DFT results

DFT-r2SCAN predicts that In$_{3}$PBi$_{2}$ [P3m1, trigonal] (remark: without LO-TO splitting) has a highest optical phonon frequency at Γ of 283 cm-1.